Simulation summary

At the r2SCAN+rVV10 level, Hf2Sb3Te (Cm) shows a modulus of elasticity in shear of 51 GPa and a Young's modulus (Y) of 128 GPa.